DFT results

Crystal	Symmetry	System	experiment	Method	Remark	Result
triclinic C9H10EuN3O9	P-1	-	-	r2SCAN+rVV10	-	elastic constant C24 -2.3 GPa; elastic constant C25 -1.9 GPa; elastic constant C26 13.3 GPa; elastic constant C34 0.1 GPa; elastic constant C35 -5.4 GPa; elastic constant C36 4.7 GPa
rhombohedral K3Pu3TeS8	R-3m	-	-	r2SCAN+rVV10	-	average Bader charge of K 0.82 e; average Bader charge of Pu 1.82 e; average Bader charge of Te 1.27 e; average Bader charge of S -1.15 e
tetragonal LaScGe	P4/nmm	-	-	r2SCAN	-	reflectance at 450 nm 47 %; reflectance at 550 nm 48 %; reflectance at 633 nm 45 %; reflectance at 650 nm 45 %
BaGa2SiSe6	P1	at 300 K	-	r2SCAN+rVV10	-	median phonon mean free path for heat conduction 17 nm; median group velocity of heat-carrying phonons 1.9 km/s; κ-weighted median phonon relaxation time 8.2 ps
trigonal ZrTi2C3	P-3m1	-	-	r2SCAN	-	imaginary part of the dielectric constant due to interband transitions at 3 eV 15; imaginary part of the dielectric constant due to interband transitions at 5 eV 11
rhombohedral KPt2S3	R-3m	-	-	r2SCAN	-	ΔE(VB1–VB2) 0.21 eV
monoclinic PbCuF4	C2/m	(010) face, 11.5 Å thick	-	BEEF-vdW	doubtful: the cells may differ in a second way, such as a distortion that only some of them made, so their differences needn't come from the stated change	surface electron affinity 6.8 eV
tetragonal ZnAs2	P43212	silicon substituting for arsenic, Wyckoff site 8b, x = 0.17, y = 0.69, z = 0.45, growth conditions minimizing the defect formation energy	-	r2SCAN with HSE06 band edges	-	defect formation energy at the valence band maximum (q = +1) 1.74 eV; defect formation energy at the valence band maximum (q = 0) 1.48 eV; defect formation energy at the valence band maximum (q = -1) 1.91 eV
triclinic C24H12Br2F8N6O2	P-1	-	-	r2SCAN+rVV10 shifted to the HSE06 gap	-	refractive index n for 589 nm light polarised at 49° to the c axis 1.52; principal refractive index at 589 nm (34° from a) 1.86; refractive index n for 589 nm light polarised at 44° to the c axis 2.35
orthorhombic Ca3PbH2	Cmcm	-	-	r2SCAN	-	elastic constant C44 31.2 GPa; elastic constant C55 38.8 GPa; elastic constant C66 23.8 GPa
CaAg2O4	I41/a	at 300 K	-	r2SCAN	-	frequency at 50% cumulative lattice thermal conductivity 64 cm-1; frequency at 90% cumulative lattice thermal conductivity 147 cm-1
orthorhombic Ca2ZnAs2	Cmc21	-	-	r2SCAN	-	atomic volume 24 Å³/atom
monoclinic Li4MgSeO6	C2	-	-	r2SCAN	-	electron effective mass along a direction 3° from [101] 0.60 m_e; m_e* along b 0.76 m_e; electron effective mass along a direction 3° from [10−1] 1.2 m_e
rock-salt InAs	-	-	-	r2SCAN	-	maximum phonon energy 21 meV
tetragonal Li2HgSnSe4	I-42m	-	Li2HgSnSe4 (Pmn21): band gap 1.93 eV (single crystal)	r2SCAN+rVV10	-	calculated lowest direct bandgap 1.26 eV; calculated energy gap including spin-orbit interaction 1.15 eV
rhombohedral NiGa2SnO6	R3	-	-	r2SCAN+U	-	shear modulus 88.2 GPa; elastic modulus (E) 231 GPa; Poisson's ratio (μ) 0.31; D_calc 6.61 g/cm³; K 203 GPa; Ranganathan–Ostoja-Starzewski anisotropy index 0.24
monoclinic Na3BS3	C2/c	-	-	HSE06	-	electronic part of the relative permittivity (ε_el) 3.42; n 1.85; optical anisotropy Δn 0.162; sub-bandgap reflectance 0.089; optical polarizability 15.3 Å³ per formula unit
orthorhombic CoCrFeO4	Imma	neutral chromium vacancy, supercell size: 28 atoms	-	r2SCAN	not the ground state	density of electronic states g(E) within roughly 0.4 eV on either side of the Fermi level 0.363 states/eV per atom; spin polarization P close to the Fermi level 28.03 %; total spin moment per cell 41.97 μ_B; largest atomic spin magnetic moment 3.866 μ_B
hexagonal LaTi3	P-6m2	-	-	HSE06	-	lowest ω_opt(Γ) (< 0 if imaginary) 48.70 cm-1
orthorhombic Mo2Sn3Sb	Fmm2	-	-	PBEsol	-	formation energy from the elements -0.1 eV per atom
tetragonal Mg2Pt2ZnIn	P-4m2	-	-	r2SCAN	-	a-axis length 4.369 Å; cell parameter along the c axis 6.217 Å; D_calc 8.662 g/cm³; mean nearest-neighbor separation 2.669 Å; shortest Zn–neighbor distance in the first coordination shell 2.644 Å; distance from zinc to the furthest atom in its first coordination sphere 2.644 Å
V3WCr2	P4/mmm	-	-	r2SCAN	-	average Bader charge of V 0.55 e; average Bader charge of W -0.87 e; average Bader charge of Cr -0.39 e
tetragonal CsKZnO2	I4mm	-	-	r2SCAN+D3(BJ)	-	one-third of the trace of the high-frequency dielectric tensor 2.912; orientationally averaged refractive index in the long-wavelength limit 1.706; optical birefringence (extraordinary minus ordinary) 0.111
amorphous Ti60Al16Te24 oxide	-	-	-	r2SCAN with HSE06's shift	a learned potential made the glass	calculated Tauc gap 3.721 eV; real part of the refractive index at 633 nm 2.237
monoclinic Co2Al9	P21/c	-	-	r2SCAN	-	per-axis rms displacement of Co atoms from equilibrium at 0 K 0.037 Å; per-axis rms displacement of Al atoms from equilibrium at 0 K 0.053 Å
Cu0.25Ag0.75AlTe2	I-42d	random solid solution	-	HSE06	-	calculated bandgap 2.1 eV
K3(CO3)F	R-3c	holes	-	r2SCAN+SOC	The holes are so heavy that they may hop rather than move in bands, which the calculation assumes	thermopower S with 1e+18 carriers/cm³ at 900 K 794 μV/K; thermopower S with 1e+19 carriers/cm³ at 900 K 595 μV/K; thermopower S with 1e+20 carriers/cm³ at 900 K 396 μV/K; thermopower S with 1e+21 carriers/cm³ at 900 K 194 μV/K
monoclinic AgBi	P21/m	-	-	r2SCAN+rVV10	-	average atomic basin volume of silver from Bader analysis 20.0 Å^3; average atomic basin volume of bismuth from Bader analysis 28.0 Å^3
amorphous S30Se27Ga22Te21	-	-	-	r2SCAN+rVV10	a learned potential made the glass	vibrational specific heat (harmonic, T = 100 K) 0.220 J g⁻¹ K⁻¹; vibrational specific heat (harmonic, T = 150 K) 0.268 J g⁻¹ K⁻¹; vibrational specific heat (harmonic, T = 200 K) 0.294 J g⁻¹ K⁻¹; vibrational specific heat (harmonic, T = 250 K) 0.309 J g⁻¹ K⁻¹; vibrational specific heat (harmonic, T = 300 K) 0.318 J g⁻¹ K⁻¹; vibrational specific heat (harmonic, T = 400 K) 0.327 J g⁻¹ K⁻¹
monoclinic BaWF7	P21/m	-	-	r2SCAN+U	-	atomic volume 14 Å³/atom
monoclinic Rb2AcUTe4	P2/m	-	-	r2SCAN+rVV10 shifted to the HSE06 gap	-	RI (long-wavelength limit) 2.36; electronic part of the relative permittivity (ε_el) 5.57; index of refraction n for 589 nm light 2.29; Δn (long-wavelength limit) 0.191; 589 nm birefringence 0.147; direct-transition absorption onset at α = 1 × 10⁴ cm⁻¹ 1.44 eV
triclinic Ag2Pd(SO4)2	P-1	-	-	r2SCAN	-	highest polar longitudinal optical phonon frequency 1237 cm-1